Calculated properties

r²SCAN with HSE06 band edges gives a missing zinc atom in Ag₂ZnIn₂S₅ (Cm, #8) (at the defect's most favorable μ limit) (remark: further charges may be stable) a formation energy E_f of the defect with charge -1 for a Fermi level at the top of the valence band of 1.49 eV and a formation energy E_f of the defect with charge -2 for a Fermi level at the top of the valence band of 2.47 eV.
r2SCAN meta-GGA gives ScHfZrRh (P4mm, #99) a ΔH_f of -0.48 eV/atom.
r2SCAN meta-GGA predicts that TiNiSi₄ (P4/mmm, #123) (-0.8% biaxial strain parallel to (100)) has a bulk resistivity at room temperature of 15.7 uOhm cm.
r²SCAN with spin–orbit coupling predicts that Ba₂SrTi₃O₉ (Cmm2, #35) has a r2SCAN band gap with spin-orbit coupling of 2.24 eV.
DFT (PBEsol) predicts that manganese at the nickel position in CaYNi₂As₂ (P6₃/mmc, #194) (on 1 of 12 sublattice sites) has a substitutional energy of 1.36 eV.
r2SCAN meta-GGA gives Ti4GaC2 (Cmcm) a C_abs/V of a small sphere in water (400–700 nm) of 13 μm²/μm³ and a C_abs/V of a small sphere in water (700–1350 nm) of 5.9 μm²/μm³.
r²SCAN+rVV10 with HSE06 band edges predicts that the C-type Gd₂O₃(110)/cubic BeSe(110) heterojunction (remark: 4f levels left out) has an E_v(Gd₂O₃) - E_v(BeSe) of -2.57 eV and an E_c(Gd₂O₃) - E_c(BeSe) of -0.52 eV.
r²SCAN with HSE06 band edges gives nitrogen at the oxygen position in Mg₃TeO₆ (R3, #146) (crystallographic site 9b, atomic coordinates (0.04, 0.7, 0.77)) a zero-phonon line for hole capture in charge state -1 of 3.04 eV, a relaxation energy E_rel (hole capture, initial charge -1) of 1.14 eV, an average phonon energy ⟨ħω⟩ for hole trapping at a defect of charge -1 of 63 meV, a lower bound on the Huang–Rhys factor S for hole capture in charge state -1 of 18.0, a ΔE_b (classical, nonradiative hole capture, q = -1) of 0.79 eV and a photoluminescence peak energy for radiative recombination of a valence-band hole with the defect in charge state -1 of 1.90 eV.
HSE06 with spin–orbit coupling gives CB electrons in Ca₃Mg₂Cu₂As₄ (P-3m1, #164) a thermopower S with 1e+18 carriers/cm³ at 300 K of -530 uV/K, a thermopower S with 1e+19 carriers/cm³ at 300 K of -333 uV/K, a thermopower S with 1e+20 carriers/cm³ at 300 K of -143 uV/K and a thermopower S with 1e+21 carriers/cm³ at 300 K of -47 uV/K.
r2SCAN meta-GGA predicts that W₃Mo₅ (Im-3m, #229) has a ħω_p of 7.52 eV, an rms Fermi velocity ⟨v_F²⟩^(1/2) of 8.17 ×10⁵ m/s and a bulk resistivity × electron mean free path of 7.44 ×10⁻¹⁶ Ω m².
r2SCAN meta-GGA gives Ag₆SbF₁₂ (10-11) (R-3, #148) (terminated by F over F) a workfunction of 7.27 eV.
HSE06 hybrid DFT gives UCTe (P4/nmm) a calculated electronic band gap of 0.00 eV.
r2SCAN meta-GGA gives Cs₂PbPdF₆ (Fm-3m, #225) a conduction-band density-of-states effective mass of 18 m_e, an effective density of states in the conduction band at 300 K of 1.9e+21 cm^-3, an energy of the next same-spin conduction band above the lowest conduction band of 0.00 eV, a hole effective mass m_h* of 0.93 m_e, a m*_DOS,h of 1.9 m_e and a valence band effective density of states N_v at 300 K of 6.5e+19 cm^-3.
r²SCAN with HSE06 band edges gives a missing scandium atom in YSc₅N₆ (C2/m, #12) (4g site at (0, 0.33, 0)) a (+3/−3) defect level above the top of the valence band of 0.22 eV and a (+3/−3) defect level below the bottom of the conduction band of 0.73 eV.
HSE06 with spin–orbit coupling gives beta-LiAsSe₂ a S_undoped(600 K) of -468 uV/K and a S_undoped(900 K) of -388 uV/K.
r²SCAN with HSE06 band edges predicts that Mg on Tb's site in Tb3CuSnS7 (P63) (remark: further charges may be stable) has an unpaired electron count excluding 4f shells at charge 0 of 1 and an unpaired electron count excluding 4f shells at charge -1 of 0.00.
r2SCAN meta-GGA predicts that NaBa₃OsO₆ (R-3c, #167) has an electron effective mass in the ab plane of 7.0 m_e and an electron m* (∥ c) of 7.8 m_e.
HSE06 with spin–orbit coupling gives CB electrons in HgTe (P3₂21, #154) a peak τ-scaled power factor σS²/τ at 300 K of 12 ×10¹⁰ W/(m K² s).
HSE06+D3 gives an ultrathin sheet of GeP (bilayer, 0° twist, P atop Ge) a calculated minimum direct energy gap of 2.531 eV and a bilayer binding energy of 0.213 J/m².
r2SCAN meta-GGA predicts that a chemically disordered alloy of Ru₀.₅Mn₀.₅Si (P2₁3, #198) has a mean nearest-neighbour Ru–Ru distance of 2.91 Å, a mean nearest-neighbour Ru–Mn distance of 2.87 Å, a mean nearest-neighbour Ru–Si distance of 2.50 Å, a mean nearest-neighbour Mn–Mn distance of 2.81 Å and a mean nearest-neighbour Mn–Si distance of 2.51 Å.
r2SCAN meta-GGA predicts that Na₃In₂GaO₆ (C2/m, #12) has a hull distance of 24 meV atom⁻¹, an E_coh of 4.24 eV/atom and a mass per unit volume of 5.51 g cm⁻³.
HSE06 with spin–orbit coupling predicts that SrAg₂SnS₄ (I222, #23) has an a-axis electrical conductivity per relaxation time σ/τ of the undoped material at 600 K of 7.7e-05 ×10¹⁸ per Ω m s, an a-axis electrical conductivity per relaxation time σ/τ of the undoped material at 900 K of 0.0050 ×10¹⁸ per Ω m s, a σ_b/τ (undoped, 600 K) of 6.1e-05 ×10¹⁸ per Ω m s, a σ_b/τ (undoped, 900 K) of 0.0039 ×10¹⁸ per Ω m s, an intrinsic σ/τ along c at 600 K of 3.3e-05 ×10¹⁸ per Ω m s and an intrinsic σ/τ along c at 900 K of 0.0022 ×10¹⁸ per Ω m s.
r²SCAN+rVV10 gives Ba₃Te (R-3m, #166) a nearest-neighbour Ba–Te distance of 3.46 Å and a shortest Ba–Ba distance of 4.73 Å.
HSE06 hybrid DFT gives Al on Zr's site next to La on Zr's site in HfZrO4 (Pc) (an ordered alloy) (remark: the host may rearrange around Al_Zr–La_Zr(0)) an E_bind (Al(Zr)⁰ + La(Zr)⁰ -> (Al(Zr)-La(Zr))⁰, isolated defects minus complex) of 1.57 eV.